Computed values

formula	symmetry	theory	remark	result
CaMgTeSO8	#156	HSE	-	theoretical band gap Eg 4.69 eV
CaHgO2	#166	r²SCAN	-	modulus of elasticity in shear 17 GPa; Young's modulus of elasticity 47 GPa
amorphous Sn48Zn37Ge15 oxide	-	r2SCAN+rVV10	a learned potential made the glass	Cahill-Pohl minimum thermal conductivity at 300 K 0.97 W/m·K; κ_min (Cahill-Pohl, high-T limit) 1.1 W/m·K; longitudinal sound velocity 5.12 km s⁻¹; transverse sound speed cT 2.63 km s⁻¹
La2AgIn	Pmm2	r²SCAN	-	real permittivity ε′ at 633 nm -5.2; imaginary part of the dielectric function at 633 nm 19